First-principles data

tetragonal Ba4Cu2FMgO5ScTe2 in P4/nmm, tetragonal / HSE06+D3 / total magnetic moment: 0.00 μB/formula unit
trigonal AgCu4Ni in P-3m1, trigonal / HSE06 (remark: another spin order may be lower) / total magnetic moment: 0.97 μB/formula unit
cubic Hf3N4V in Pm-3m, cubic / PBEsol (remark: not the ground state) / total magnetic moment: 1.78 μB/formula unit
Ag5Mn2F12 in C2/m / r2SCAN+U / total magnetic moment: 7.00 μB/formula unit
tetragonal NiO6Sr2Ta in I4/m, tetragonal / r2SCAN (remark: the magnetic order is undecided) / total magnetic moment: 1.0 μB/formula unit
trigonal SSeW in P-3m1, trigonal / optB86b-vdW / total magnetic moment: 0.00 μB/formula unit
trigonal Sb2Te in P-3m1, trigonal / r2SCAN+rVV10 / total magnetic moment: 0.00 μB/formula unit
triclinic Cu5O10V2 in P-1, triclinic / r2SCAN+U+rVV10 (remark: the magnetic order is undecided) / total magnetic moment: 0.00 μB/formula unit